Compound	Space group	Functional	Result
Co7CuAg2	Amm2	r²SCAN	volume of the unit cell (20 atoms) 251.1 Å³
W4ScB	Pmmn	r²SCAN	volume of the unit cell 1095 Å³; number of atoms in the cell 72
Cu3AsSeS3	Aem2	MACE-MPA-0 (machine-learned potential)	volume of the unit cell 621.5 Å³; number of atoms in the cell 32
Nb6IrRh	Pm-3	PBEsol	volume of the unit cell 133.3 Å³; number of formula units Z 1
BaSiTe3	P-1	MS-PBEl	volume of the unit cell (10 atoms) 401.1 Å³; volume per atom 40.11 Å³
InCrO3	R-3	r²SCAN+U	volume of the unit cell (hexagonal axes) 336.3 Å³; number of atoms in the cell 30; volume per atom 11.21 Å³
InCu8Sr7O16	I-4m2	r²SCAN+U	volume of the unit cell (Z = 2) 832.0 Å³
BaNa4N2	I4_1/amd	PBE	volume of the unit cell 628.3 Å³; number of formula units Z 4; volume per atom 22.44 Å³
Rh2Cr	P6_3/mmc	PET-OMat-S (machine-learned potential)	volume of the unit cell 79.98 Å³; number of formula units Z 2
ZrSi2CGe2	Imm2	HSE06	volume of the unit cell (Z = 2) 224.8 Å³; volume per atom 18.73 Å³
Zr4Ta4SiGe3	Pm	r²SCAN+SOC	volume of the unit cell (12 atoms) 220.0 Å³; volume per atom 18.33 Å³
RaLiN	Pnma	r²SCAN+rVV10	volume of the unit cell (12 atoms) 234.8 Å³
KAg3O4	Pm-3n	r²SCAN	volume of the unit cell (Z = 2) 214.2 Å³
LiOH	P4_122	optB86b-vdW	volume of the unit cell (Z = 4) 93.60 Å³
Au2AgRbTe2	Cmme	r²SCAN+rVV10	volume of the unit cell 718.8 Å³; number of atoms in the cell 24
CdRh2O4	Fd-3m	r²SCAN+U	volume of the unit cell 680.4 Å³; number of formula units Z 8
GaIn2Cd3P3Se3	Cm	rMS-RPBEl	volume of the unit cell 640.6 Å³; number of atoms in the cell 24
Ni2K2TeO6	C2/m	r²SCAN+U	volume of the unit cell 298.3 Å³; number of atoms in the cell 22
WCrSr2O6 double perovskite	I4/m	r²SCAN+U	volume of the unit cell (Z = 2) 243.0 Å³
Cu3Hg4Pt	Pmmm	r²SCAN	volume of the unit cell (Z = 1) 133.0 Å³
ordered Ta0.5Nb0.5P	Pmc2_1	PET-OMat-S (machine-learned potential)	volume of the unit cell 148.3 Å³; number of atoms in the cell 8
CuScW2O8	C2/c	r²SCAN	volume of the unit cell 545.3 Å³; number of formula units Z 4
Au3Pt5Ti	Imm2	EAM (force field)	volume of the unit cell (Z = 2) 286.0 Å³
K2Cu2MnBr6	C2/m	r²SCAN+U+rVV10	volume of the unit cell 622.8 Å³; number of formula units Z 2
Pd3Sn	Fm-3m	OFR2	volume of the unit cell (16 atoms) 253.3 Å³
CdPb2SSe2	C2	PET-OMAD-S (machine-learned potential)	volume of the unit cell (Z = 2) 304.4 Å³
Sn4Fe2LaSm	Cmcm	PBE	volume of the unit cell 761.0 Å³; number of formula units Z 4
PbCsBr2Cl	P4/mmm	r²SCAN+rVV10	volume of the unit cell (5 atoms) 194.9 Å³
TiMo6	C2/m	EAM (force field)	volume of the unit cell 222.4 Å³; number of formula units Z 2
SnTiSb	Fddd	r²SCAN	volume of the unit cell (Z = 16) 1047 Å³
half-Heusler CoTaSb	-	PBE	volume of the unit cell (Z = 4) 212.4 Å³
YbNaP2S6	P-1	r²SCAN	volume of the unit cell 452.0 Å³; number of formula units Z 2; volume per atom 22.60 Å³